Calculated properties

* quadruple perovskite LaCu3Cr4O12: r2SCAN+U Young's modulus 313 GPa, Poisson ratio 0.27, density 6.18 g/cm³, hydrostatic bulk modulus 223 GPa, universal anisotropy index 0.04, bulk over shear modulus 1.81
* B-terminated TiB2(0001) (aluminium diboride type)–Ru(0001) interface: r2SCAN+rVV10 work of separation 5.39 J/m², work of adhesion (at most twice the metal's surface energy) 5.39 J/m², contact angle 48 degrees, spacing 1.92 Å